Calculated properties

formula, symmetry, theory, remark, magnetic moment [μB per formula unit]
U2TiC2, C2/m, r2SCAN, -, 0.59
Mn4Rh3AuSb4, P-43m, LDA, another spin order may be lower, 14.16
VPtSe3Te, Pm, HSE06+D3(BJ), another spin order may be lower, 0.99
CsCu3CdF12, R3m, r2SCAN, -, 0.00
Bi4RhGe5O18, P1, r2SCAN, the magnetic order is undecided, 1.00
LaThB2N2, C2/m, r2SCAN, -, 0.00
CoFe2O4, Imma, PBE0, -, 3.00
RbZn2Cl5, P31m, r2SCAN, -, 0.00
Fe3Ga, I4/mmm, r2SCAN, -, 7.55
LiPrPtSn, F-43m, PBE, 4f moments left out, 0.00
RhPS, Pca2_1, PBE, -, 0.00
YAgTe2, P-3m1, r2SCAN+rVV10, -, 0.00
MgRu2OsSi4, P-1, r2SCAN+rVV10, -, 0.00
ScAgMnO4, Pmc2_1, r2SCAN, another spin order may be lower, 3.00
Sc2MoN4, Fd-3m, r2SCAN, -, 0.00
Co2NF, R3m, r2SCAN+rVV10, another spin order may be lower, 2.67